Calculated properties

Mg$_{2}$MoO$_{4}$ [P4$_{1}$22, #91] by r²SCAN+U -> isochoric specific heat at 298 K 0.618 J/(g K)